formula, space group, functional, remark, net moment per formula unit [μB]
orthorhombic Zr₅CTe₃, "Cmmm, no. 65", PBEsol, -, 0.00
cubic Ni₇GaSi₁₆, "Fm3̄m, no. 225", r²SCAN, -, 0.00
double perovskite La₂CoFeO₆, "R3̄, no. 148", r²SCAN, -, 5.0
tetragonal ErHfZnSi₂, "P4/mbm, no. 127", r²SCAN, 4f moments left out, 0.00
monoclinic Cu₆FeSbO₈, "C2/m, no. 12", r²SCAN+U, -, 0.00
trigonal Mo₂IrO₆, "P3̄m1, no. 164", LDA, not the ground state, 3.60
monoclinic La₂AgSBr₅, "Pm, no. 6", r²SCAN, -, 0.00
cubic Ru₂NbAl, "Fm3̄m, no. 225", PBE, -, 0.00